DFT results

compound & functional & remark & result \\
\hline
amorphous Ge39Se54Te7 & r²SCAN with HSE06's shift & a learned potential made the glass; this method failed a lab check: Tauc gap, between like materials & theoretical Tauc bandgap E$_g$ 1.174 eV \\
a-In$_{0.51}$Zn$_{0.39}$W$_{0.1}$O$_{1.46}$ & r²SCAN with HSE06's shift & a learned potential made the glass & theoretical Tauc bandgap E$_g$ 2.714 eV; n(633 nm) 2.117 \\
a-Te$_{0.53}$Sb$_{0.29}$As$_{0.18}$ & r²SCAN with HSE06's shift & a learned potential made the glass; this method failed a lab check: Tauc gap, between like materials & theoretical Tauc bandgap E$_g$ 0.534 eV \\
a-Te$_{0.43}$Sb$_{0.39}$As$_{0.18}$ & r²SCAN with HSE06's shift & a learned potential made the glass; this method failed a lab check: Tauc gap, between like materials & theoretical Tauc bandgap E$_g$ 0.605 eV \\